DFT results

DFT (r2SCAN) predicts that LiBaCuS2 (I-4m2) has a conventional cell volume of 194.8 Å³, a number of atoms in the cell of 10 and a volume per atom of 19.48 Å³.
DFT (PBE) gives B2 TiCu (Pm-3m) a cell volume (Z = 1) of 29.38 Å³ and a volume per atom of 14.69 Å³.
PBE+D3(BJ) predicts that yttrium monochloride (R3̄m, no. 166) has a cell volume (hexagonal axes) of 328.5 Å³, a number of atoms in the cell of 12 and a volume per atom of 27.37 Å³.
r2SCAN-L gives rock-salt KCl (Fm-3m) a volume of the conventional unit cell of 243.7 Å³, a number of atoms in the cell of 8 and a volume per atom of 30.46 Å³.